## Mn2Si4O11 in P-1, triclinic
r2SCAN+U results
Pugh ratio (K/G): 1.68
longitudinal sound velocity: 6.79 km/s
transverse acoustic velocity: 3.91 km/s
Debye-averaged speed of sound: 4.34 km/s
θ_Debye: 572 K
theoretical minimum κL: 1.6 W/m·K

## NaEuS2 in R-3m, rhombohedral
r²SCAN results
Pugh ratio (K/G): 1.59
longitudinal sound velocity: 4.29 km/s
transverse acoustic velocity: 2.51 km/s
Debye-averaged speed of sound: 2.78 km/s
θ_Debye: 288 K
theoretical minimum κL: 0.63 W/m·K

## La2Cu4AgGe3 in P-4m2, tetragonal
r²SCAN results
remark: metallic, and in good metals electrons carry most of the heat
Pugh ratio (K/G): 2.35
longitudinal sound velocity: 4.49 km/s
transverse acoustic velocity: 2.34 km/s
Debye-averaged speed of sound: 2.62 km/s
θ_Debye: 295 K
theoretical minimum κL: 0.73 W/m·K

## chalcopyrite Ga2AsP in I-42d, tetragonal
r²SCAN results
Pugh ratio (K/G): 1.52
longitudinal sound velocity: 5.62 km/s
transverse acoustic velocity: 3.33 km/s
Debye-averaged speed of sound: 3.69 km/s
θ_Debye: 395 K
theoretical minimum κL: 0.89 W/m·K